Simulation summary

r2SCAN run on Al2CoY (Cmcm), at the lattice parameters of YPdAl2 finished: total EPC strength λ = 0.467, electron mean free path (EMFP) at room temperature = 3.724 nm
r2SCAN run on ordered Hf0.6Zr0.4 (Cmcm) finished: electric field gradient V_zz at Zr = 5.05 ×10²¹ V/m², quadrupole asymmetry parameter for zirconium = 0.09, abs(C_Q) for Zr = 21.5 MHz, position of the highest-frequency peak in the zirconium NQR spectrum = 6.44 MHz
HSE06 run on Hf2ON2 (P1) finished: theoretical direct gap E_g^dir = 3.28 eV, theoretical fundamental gap including spin–orbit effects = 3.15 eV, theoretical smallest same-k valence-to-conduction gap with SOC = 3.28 eV
r²SCAN+rVV10 shifted to the HSE06 gap run on LaAgTe2 (P21/c) finished: long-wavelength refractive index = 3.21, ε_inf = 10.3, refractive index at 589 nm = 3.93, birefringence Δn at long wavelengths = 0.151, birefringence at 589 nm = 0.321, photon energy hν at the 1 per micron onset of direct absorption = 1.38 eV